Rb8Sb2Se in No. 71 by r²SCAN+rVV10 → unit cell volume 939.2 Å³, number of atoms in the cell 22
Al2OS7W2 in No. 44 by DFT-r2SCAN → volume of the conventional unit cell 447.3 Å³, number of atoms in the cell 24